Simulation summary

| Crystal | Space group | Functional | Result |
|---|---|---|---|
| Ta2BiK3O9 | P-3m1 | r²SCAN | conventional cell volume (Z = 1) 198.3 Å³ |
| TbOAt | P4/nmm | r²SCAN+rVV10 | conventional cell volume 149.3 Å³; number of formula units Z 2 |
| Al2Ga2P3As | P3m1 | LDA | conventional cell volume 163.4 Å³; number of formula units Z 1; volume per atom 20.42 Å³ |
| Sb4BO16P3 | Cm | vdW-DF-cx | conventional cell volume (Z = 2) 586.1 Å³ |
| InCa2IO6 | R3 | HSE | conventional cell volume (hexagonal axes, Z = 3) 464.1 Å³; volume per atom 15.47 Å³ |
| PbSiC2 | R3m | r²SCAN | conventional cell volume (hexagonal axes, 12 atoms) 169.1 Å³ |
| Mg3Pd | P63/mmc | GGA-PBE | conventional cell volume 158.5 Å³; number of atoms in the cell 8; volume per atom 19.81 Å³ |
| Ga6AsP2Sb3 | P31m | PET-OMat-S (machine-learned potential) | conventional cell volume 310.3 Å³; number of atoms in the cell 12 |
| Hg7S4Se3 | R3m | Stillinger-Weber (force field) | conventional cell volume (hexagonal axes, 42 atoms) 1107 Å³; volume per atom 26.35 Å³ |
| Bi2Cu2BaO8 | R-3 | GGA-PBEsol | conventional cell volume (hexagonal axes) 565.6 Å³; number of formula units Z 3 |
| CdSe | R3m | PET-OMat-S (machine-learned potential) | conventional cell volume (hexagonal axes) 896.9 Å³; number of formula units Z 15 |
| TbNi2H6 | P4/mmm | r²SCAN | conventional cell volume (9 atoms) 76.95 Å³ |
| HfSc2N2 | Immm | MACE-MPA-0 (machine-learned potential) | conventional cell volume (10 atoms) 139.1 Å³; volume per atom 13.91 Å³ |
| TiSi2TaC4 | P3m1 | MACE-MPA-0 (machine-learned potential) | conventional cell volume 97.11 Å³; number of atoms in the cell 8 |
| α-Sm | R-3m | r²SCANh | conventional cell volume (hexagonal axes, 9 atoms) 317.1 Å³; volume per atom 35.23 Å³ |
| In3Ag3Te5Se | Cm | LDA | conventional cell volume (24 atoms) 600.1 Å³ |
| Be2SiO4 | R-3 | LDA | conventional cell volume (hexagonal axes) 1082 Å³; number of atoms in the cell 126; volume per atom 8.590 Å³ |
| MnTaGe | P-62m | GGA-PBE | conventional cell volume 132.1 Å³; number of atoms in the cell 9 |
| NiIrW2 | P4/mmm | LDA | conventional cell volume (4 atoms) 54.30 Å³ |
| WZrSSe3 | P3m1 | PBE+D3(BJ) | conventional cell volume 127.5 Å³; number of atoms in the cell 6; volume per atom 21.24 Å³ |
| Sb4Al2N3As3 | P3m1 | GGA-PBEsol | conventional cell volume (Z = 1) 248.0 Å³ |
| Ti3O | R-3c | LDA | conventional cell volume (hexagonal axes, Z = 6) 309.3 Å³; volume per atom 12.89 Å³ |
| Ta4Fe2NiPtSn4 | I-4 | MACE-MPA-0 (machine-learned potential) | conventional cell volume 438.6 Å³; number of atoms in the cell 24; volume per atom 18.27 Å³ |
| CLYC (YLiCs2Cl6) | - | optB88-vdW | conventional cell volume (Z = 4) 1142 Å³; volume per atom 28.55 Å³ |
| Zn3CdSe4 | Pm | GGA-PBEsol | conventional cell volume (8 atoms) 189.7 Å³ |
| CHN5O3 | Cc | SevenNet-0+D3(BJ) (machine-learned potential) | conventional cell volume 463.5 Å³; number of formula units Z 4; volume per atom 11.59 Å³ |
| 4H-Cu | P63/mmc | EAM (force field) | conventional cell volume (4 atoms) 48.18 Å³ |
| Al2Tc3Si4 | C2 | r²SCAN | conventional cell volume 237.2 Å³; number of formula units Z 2 |
| Sc2SbS | R-3m | GGA-PBEsol | conventional cell volume (hexagonal axes, Z = 3) 245.9 Å³ |
| Ti5Ga3 | I4/mcm | r²SCAN | conventional cell volume 518.4 Å³; number of formula units Z 4; volume per atom 16.20 Å³ |
| AgCsBr2 | P4/nmm | r²SCAN | conventional cell volume (Z = 2) 288.4 Å³ |
| AgPrO | P4/nmm | MACE-MPA-0 (machine-learned potential) | conventional cell volume (6 atoms) 125.7 Å³; volume per atom 20.95 Å³ |